rhombohedral Gd6BiO12 (No. 148), temp. 600 K by DFT (r2SCAN) → frequency below which heat is carried (50%) 54 cm-1, frequency below which heat is carried (90%) 136 cm-1
orthorhombic CuInO(PO4) (No. 62), temp. 300 K by DFT (r2SCAN) → frequency below which heat is carried (50%) 52 cm-1, frequency below which heat is carried (90%) 143 cm-1
trigonal BaSrAg2P2 (No. 164), temp. 300 K by r2SCAN+rVV10 → frequency below which heat is carried (50%) 58 cm-1, frequency below which heat is carried (90%) 113 cm-1
AgPd2(PO4)2 (Fddd), at 300 K by DFT (r2SCAN) → frequency below which heat is carried (50%) 50 cm-1, frequency below which heat is carried (90%) 162 cm-1